DFT results

compound & symmetry & case & functional & remark & dissociation barrier of adsorbed CH$_4$ (r2SCAN) [eV] & dissociative adsorption barrier of gas-phase CH$_4$ (r2SCAN) [eV] & E$_{TS}$ for CH$_4$ dissociation in r2SCAN [eV] \\
\hline
Sc2AuZn16 & R3m & (0001) surface & r²SCAN & on the ScZn3 side of (0001), C next to Sc, H to Sc and Zn & 1.20 & 1.085 & 1.09 \\